Calculated properties

| compound | method | remark | dielectric constant κ (static) |
|---|---|---|---|
| amorphous Nb39La35Al26 oxide | r²SCAN | a learned potential made the glass | 19.9 |
| amorphous As35Te60Se5 | r²SCAN | a learned potential made the glass | 26.320 |
| SiO₂–CaO glass (73 mol% SiO₂, 27 mol% CaO) | r²SCAN | a learned potential made the glass | 6.479 |
| Ta₂O₅–ZrO₂–TiO₂ glass (25.8 mol% Ta₂O₅, 44 mol% ZrO₂, 30.2 mol% TiO₂) | r²SCAN | a learned potential made the glass | 22.483 |
| H₃₂N₃₂Si₃₆ glass (ρ = 2.284 g/cm³) | r²SCAN | a learned potential made the glass | 6.876 |
| amorphous B57N43 at 2.684 g/cm³ | r²SCAN | a learned potential made the glass | 9.181 |
| amorphous Si60P26La14 oxide | r²SCAN | a learned potential made the glass | 5.848 |
| SiO₂–GeO₂–ZrO₂ glass (58 mol% SiO₂, 30 mol% GeO₂, 12 mol% ZrO₂) | r²SCAN | a learned potential made the glass | 5.241 |
| amorphous Al59Si33La8 oxide | r²SCAN | a learned potential made the glass | 8.234 |
| SnO₂–Ga₂O₃–In₂O₃ glass (85.7 mol% SnO₂, 9.7 mol% Ga₂O₃, 4.6 mol% In₂O₃) | r²SCAN | a learned potential made the glass | 13.171 |
| TiO₂–ZrO₂–HfO₂–La₂O₃ glass (33.5 mol% TiO₂, 30.3 mol% ZrO₂, 28.1 mol% HfO₂, 8.1 mol% La₂O₃) | r²SCAN | a learned potential made the glass | 26.112 |
| ZrO₂–Y₂O₃–La₂O₃ glass (86.4 mol% ZrO₂, 9.1 mol% Y₂O₃, 4.5 mol% La₂O₃) | r²SCAN | a learned potential made the glass | 22.001 |
| Si₅Se₅₀S₄₅ glass (at.%) | r²SCAN | a learned potential made the glass | 6.06 |
| SiO₂–ZrO₂–ZnO–TeO₂ glass (22 mol% SiO₂, 18 mol% ZrO₂, 6 mol% ZnO, 54 mol% TeO₂) | r²SCAN | a learned potential made the glass | 14.460 |
| SnO₂-ZnO glass (molar ratio 78:22) | r²SCAN | a learned potential made the glass | 14.074 |
| Ge₁₁Sb₃₄Se₅₅ glass (at.%) | r²SCAN | a learned potential made the glass | 21.743 |
| HfO₂–Al₂O₃–SrO glass (48.5 mol% HfO₂, 18.3 mol% Al₂O₃, 33.1 mol% SrO) | r²SCAN | a learned potential made the glass | 13.960 |
| amorphous Si52Y39Al9 oxide | r²SCAN | a learned potential made the glass | 9.12 |
| ZrO₂-HfO₂ glass (molar ratio 57:43) | r²SCAN | a learned potential made the glass | 23.041 |
| SiO₂–Li₂O–B₂O₃ glass (75.8 mol% SiO₂, 15.5 mol% Li₂O, 8.7 mol% B₂O₃) | r²SCAN | a learned potential made the glass | 4.86 |
| SiO₂–B₂O₃–ZrO₂ glass (92.3 mol% SiO₂, 2.6 mol% B₂O₃, 5.1 mol% ZrO₂) | r²SCAN | a learned potential made the glass | 4.11 |
| amorphous Ta62Hf38 oxide | r²SCAN | a learned potential made the glass | 17.964 |
| amorphous Hf54La46 oxynitride with 15% N | r²SCAN | a learned potential made the glass | 22.481 |
| amorphous Al69Hf31 oxide | r²SCAN | a learned potential made the glass | 12.567 |